DFT results

Q: What does r2SCAN give for Nb2WCN2 (P-6m2)?
A: The cell volume is 64.96 Å³, the number of formula units Z is 1 and the volume per atom is 10.83 Å³.

Task: estimate the r²SCAN+rVV10 result for Cs2LiCoF6 (P-3m1).
Answer: volume of the unit cell (10 atoms) 158.6 Å³ and volume per atom 15.86 Å³

Q: What does r2SCAN give for CePt5Al2 (I4/mmm)?
A: The volume of the unit cell is 261.1 Å³ and the number of formula units Z is 2.

Q: What does r²SCAN-L give for TiCoAgAl (I-4m2)?
A: The unit cell volume is 115.6 Å³ and the number of formula units Z is 2.

Q: What does r2SCAN give for Pt2AgGe4 (C2/m)?
A: The unit-cell volume is 260.4 Å³ and the number of atoms in the cell is 14.

Q: What does PBEsol give for LiPdGa2 (Fm-3m)?
A: The unit cell volume (16 atoms) is 225.0 Å³.

Task: estimate the PBEsol result for Rb2PtH4 (I4/mmm).
Answer: cell volume V 282.5 Å³ and number of formula units Z 2

Q: What does SevenNet-l3i5 (machine-learned potential) give for In2Ga3N5 (R3m)?
A: The unit cell volume (hexagonal axes) is 403.7 Å³, the number of atoms in the cell is 30 and the volume per atom is 13.46 Å³.

Q: What does r2SCAN give for In4GaSb3As2 (Cm)?
A: The volume of the conventional unit cell (20 atoms) is 623.3 Å³.

Q: What does HSE06 give for NaAgBi2W4O16 (Cm)?
A: The unit-cell volume is 654.9 Å³ and the number of atoms in the cell is 48.

Task: estimate the PBE+U result for ErAgNi6O8 (R-3).
Answer: conventional cell volume (hexagonal axes, Z = 3) 549.6 Å³ and volume per atom 11.45 Å³

Task: estimate the PBEsol result for W2GeSiO8 (C2/m).
Answer: volume of the conventional unit cell (24 atoms) 235.6 Å³

Task: estimate the LDA result for Ta3Ag (Pm-3n).
Answer: unit cell volume (8 atoms) 135.4 Å³

Q: What does PBEsol give for Pd4Au5 (I4/mmm)?
A: The unit-cell volume (18 atoms) is 285.4 Å³.

Q: What does CHGNet 0.3.0+D3(BJ) (machine-learned potential) give for ScAlN2 (R-3m)?
A: The cell volume (hexagonal axes) is 115.2 Å³ and the number of formula units Z is 3.

Task: estimate the r2SCAN result for MgPb4S5 (R-3m).
Answer: unit cell volume (hexagonal axes, Z = 3) 743.9 Å³

Task: estimate the r2SCAN result for YRhP (P2_13).
Answer: volume of the conventional unit cell 227.6 Å³, number of formula units Z 4 and volume per atom 18.97 Å³

Q: What does r2SCAN give for dimanganese trisulfide (C2/m)?
A: The cell volume (Z = 4) is 372.4 Å³.

Q: What does r²SCAN+rVV10 give for β-tricadmium tellurate?
A: The volume of the conventional unit cell (hexagonal axes) is 778.8 Å³ and the number of formula units Z is 6.

Q: What does r²SCAN+U+rVV10 give for Na2FeCl4 (Pbam)?
A: The unit-cell volume (14 atoms) is 301.0 Å³.

Task: estimate the r2SCAN result for 24R-carborundum.
Answer: unit cell volume (hexagonal axes) 495.3 Å³, number of atoms in the cell 48 and volume per atom 10.32 Å³

Q: What does PET-OMat-S (machine-learned potential) give for ZrTi2N3 (I4/mmm)?
A: The unit-cell volume (12 atoms) is 127.3 Å³.

Task: estimate the r2SCAN result for AgBS3 (P2_1/c).
Answer: cell volume 394.0 Å³, number of atoms in the cell 20 and volume per atom 19.70 Å³

Q: What does r2SCAN give for antiferrodistortive strontium titanium oxide?
A: The cell volume (20 atoms) is 239.6 Å³.